Calculated properties

[r²SCAN] rhombohedral Nb2Sr3O8 [R-3m, No. 166], (01-15)-oriented surface, O termination above 2 O: occupied surface-state energy relative to the VBM = 0.23 eV, bulk CBM minus lowest unoccupied surface-state energy = 0.23 eV, isotropic surface stress f (tensile positive) = 1.4 N/m
[r²SCAN] olivine-type Mg2SiSe4, (100)-oriented surface, Mg termination above 2 Se: occupied surface-state energy relative to the VBM = 0.39 eV, isotropic surface stress f (tensile positive) = -0.9 N/m
[r²SCAN] ZrHfO4 [Cmmm, No. 65], (010)-oriented surface, O termination above HfZrO2: occupied surface-state energy relative to the VBM = 0.27 eV, isotropic surface stress f (tensile positive) = 1.3 N/m
[r²SCAN] monoclinic TiGa4O8 [C2/m, No. 12], (001)-oriented surface, O termination above Ga: occupied surface-state energy relative to the VBM = 1.53 eV, isotropic surface stress f (tensile positive) = 2.4 N/m
[r²SCAN] triclinic TiHf3O8 [P-1, No. 2], (10-2)-oriented surface, 5 O termination above Hf2O: occupied surface-state energy relative to the VBM = 0.34 eV, isotropic surface stress f (tensile positive) = 0.6 N/m
[r2SCAN+rVV10] C4H6O7Sr [P21], (10-1) surface, ending in H (out of CH) over 2 O, H, H, O, C, C (out of CH) and H: occupied surface-state energy relative to the VBM = 0.52 eV, isotropic surface stress f (tensile positive) = 0.3 N/m
[r2SCAN+rVV10] orthorhombic AlLaBa2Te5 [Cmc21, No. 36], (010)-oriented surface, LaTe termination above Te: occupied surface-state energy relative to the VBM = 0.30 eV, isotropic surface stress f (tensile positive) = 0.4 N/m
[r2SCAN+U] orthorhombic KNiPO4·H2O [Pmn21, No. 31], (010)-oriented surface, K termination above O: occupied surface-state energy relative to the VBM = 0.19 eV, isotropic surface stress f (tensile positive) = 0.5 N/m